Simulation summary

MgPb4SeTe4 (Imm2), on the lattice of MgHg4SeTe4 by r2SCAN meta-GGA (remark: without LO-TO splitting) => highest-frequency Γ mode without LO–TO splitting 442 cm-1
MnHfSe4 (P2/m) by r²SCAN+rVV10 (remark: without LO-TO splitting) => highest-frequency Γ mode without LO–TO splitting 271 cm-1
CuAgZnIn (F-43m) by PET-OMAD-S (machine-learned potential) (remark: without LO-TO splitting) => highest-frequency Γ mode without LO–TO splitting 156 cm-1
BaHfAs2O8 (C2/m) by SevenNet-0+D3(BJ) (machine-learned potential) (remark: without LO-TO splitting) => highest-frequency Γ mode without LO–TO splitting 909 cm-1
Ca3Sb2S4Te2 (R-3m), -0.75% equibiaxial strain in (0001) by r²SCAN+D3(BJ) (remark: without LO-TO splitting) => highest-frequency Γ mode without LO–TO splitting 324 cm-1
ErPdTl (P-62m) by r2SCAN meta-GGA (remark: without LO-TO splitting) => highest-frequency Γ mode without LO–TO splitting 144 cm-1
MgZn2SeTe2 (P3m1) by DFT (PBEsol) (remark: without LO-TO splitting) => highest-frequency Γ mode without LO–TO splitting 310 cm-1
Nb2VMn3 (P4/mmm), (110) in-plane biaxial strain of +3%, no out-of-plane cell relaxation by DFT (PBEsol) (remark: without LO-TO splitting) => highest-frequency Γ mode without LO–TO splitting 308 cm-1